Ba2GaGe (space group Amm2) was studied in r2SCAN, where its net spin moment equals 0.2 μB per atom.